First-principles data

- KSmP2S6 in P21: DFT (PBE) volume of the conventional unit cell (20 atoms) 509.2 Å³
- L12 TiPd3 in Pm-3m: EAM (force field) volume of the conventional unit cell (4 atoms) 62.91 Å³, volume per atom 15.73 Å³